Computed values

According to DFT (PBE), GaAlAsSb [Pmm2] has a unit cell volume of 107.9 Å³ and a number of formula units Z of 1.
According to EAM (force field), Fe6Pt4NiPd [I4/mmm] has a unit cell volume (Z = 2) of 304.4 Å³.
According to r2SCAN+rVV10, Zr2VWCo2Si4 [C222] has a unit cell volume of 297.5 Å³, a number of atoms in the cell of 20 and a volume per atom of 14.87 Å³.
At the DFT (PBEsol) level, LaMg2Zn2 [C2/m] shows a unit cell volume of 228.8 Å³, a number of formula units Z of 2 and a volume per atom of 22.88 Å³.
At the DFT (r2SCAN) level, ordered Ta0.5Nb1.5Au [Imma] shows a unit cell volume of 426.3 Å³ and a number of atoms in the cell of 24.
According to DFT (r2SCAN), ordered CuIn0.5Al0.5S0.5Se1.5 [P1] has a unit cell volume (8 atoms) of 177.4 Å³ and a volume per atom of 22.17 Å³.
At the DFT (r2SCAN) level, NaMnVF6 [P42nm] shows a unit cell volume (Z = 2) of 228.1 Å³.
According to rigid-ion Morse (force field), GeSi3O8 [P3] has a unit cell volume (12 atoms) of 211.3 Å³.
According to DFT (r2SCAN), Y3CmS6 [P21/m] has a unit cell volume of 471.4 Å³ and a number of atoms in the cell of 20.
At the r2SCAN+rVV10 level, In5Bi2 [C2/m] shows a unit cell volume (28 atoms) of 788.5 Å³.
According to DFT (PBEsol), YbPt5 [Cm] has a unit cell volume of 200.0 Å³, a number of atoms in the cell of 12 and a volume per atom of 16.66 Å³.
According to DFT (r2SCAN), BaMgPd2O6 [P-31m] has a unit cell volume (Z = 1) of 146.0 Å³.
According to OFR2, ZnAg3 [Pm-3m] has a unit cell volume of 64.30 Å³ and a number of formula units Z of 1.
At the DFT (PBEsol) level, ordered Sn0.4Ge0.6S0.2Te0.1Se0.7 [Pm] shows a unit cell volume of 471.1 Å³, a number of atoms in the cell of 20 and a volume per atom of 23.55 Å³.
According to r2SCAN+rVV10, AsS2 [P21] has a unit cell volume (Z = 8) of 544.8 Å³.
According to PET-MAD-S 1.6 (machine-learned potential), Mo2IrRh [P4/mmm] has a unit cell volume (Z = 1) of 58.63 Å³.
At the r2SCAN+rVV10 level, Mg2P2Se6 [P21/c] shows a unit cell volume of 455.4 Å³ and a number of formula units Z of 2.
At the DFT (r2SCAN) level, Dy2Co3Si5 [Ibam] shows a unit cell volume (Z = 4) of 584.0 Å³.
At the r2SCAN+rVV10 level, BiGeNbSe6 [P-1] shows a unit cell volume (Z = 8) of 1909 Å³ and a volume per atom of 26.51 Å³.
At the DFT (r2SCAN) level, PrAuCd [P-62m] shows a unit cell volume of 220.3 Å³ and a number of formula units Z of 3.
According to DFT (PBE), PtNiSi2 [Pmn21] has a unit cell volume (8 atoms) of 111.1 Å³.
According to DFT (r2SCAN), AcPtH2 [R-3m] has a unit cell volume (hexagonal axes) of 206.6 Å³ and a number of atoms in the cell of 12.
According to vdW-DF-C09, ScBN2 [R3m] has a unit cell volume (hexagonal axes, 12 atoms) of 118.4 Å³.
According to DFT (r2SCAN), Zr2CN [Pmmn] has a unit cell volume (8 atoms) of 100.6 Å³.